Computed values

Calculations on Ca$_{2}$In$_{3}$Si$_{2}$ in C2/m with r2SCAN yield an average volume of calcium atoms by Bader partitioning of 14.5 Å3, an average volume of indium atoms by Bader partitioning of 27.6 Å3 and an average volume of silicon atoms by Bader partitioning of 27.1 Å3.
Calculations on Al on Ge's site next to a vacancy of O in α-quartz GeO2 in P3121 with HSE06 (remark: a lower state of Al_Ge–v_O(+2) may be missing) yield an ε(+2/+1) − E$_{v}$ of 0.45 eV and an E$_{c}$ − ε(+2/+1) of 5.01 eV.
Calculations on GeSi$_{5}$ in P3m1 (external pressure of 1.5 GPa) with PET-MAD-S 1.6 (machine-learned potential) yield an atomic volume of 20.2 Å3/atom.
Calculations on CCrGaNb in P$\bar{6}$m2 with r2SCAN yield a plasma frequency of 2.95 eV, an rms electron group velocity at E$_{F}$ of 3.31 ×10⁵ m/s, a bulk resistivity × electron mean free path of 22.7 ×10⁻¹⁶ Ω m², a ħω_p,min of 0.39 eV, a plasma frequency along the direction where it is highest of 3.60 eV and a ρλ product along the best axis of 15.3 ×10⁻¹⁶ Ω m².
Calculations on AlBaGaTe$_{4}$ in P4/nbm with r2SCAN+rVV10 yield a calculated hydrostatic deformation potential of the lowest direct gap (dE/d ln V) of 3.01 eV and a bulk modulus B of 25.8 GPa.
With r2SCAN, we obtain for In$_{4}$LuS$_{8}$Sc in C2/m (-2% isotropic strain within the (010) plane) (remark: without LO-TO splitting) a highest optical phonon frequency at Γ of 304 cm⁻¹.
With r2SCAN, we obtain for AsO$_{3}$Sc in R3m a single-crystal elastic constant C11 of 189 GPa, a single-crystal elastic constant C12 of 109 GPa, a single-crystal elastic constant C13 of 57.1 GPa, a single-crystal elastic constant C33 of 96.4 GPa, a single-crystal elastic constant C44 of 23.8 GPa and a single-crystal elastic constant C14 of 2.6 GPa.
With r2SCAN, we obtain for a H interstitial ($\mathrm{H_{i}}$) in a-O-Si-N (36.4 at.% Si and 18.2 at.% N, balance O) (site-averaged, E$_{F}$ at the VBM, chemical potential referenced to molecular H$_{2}$) (remark: the same calculation in HSE06 failed its lab check in oxides; a learned potential made the glass) a formation energy in charge state +1 of -1.60 eV, a formation energy in charge state 0 of 1.06 eV and a formation energy in charge state -1 of 2.91 eV.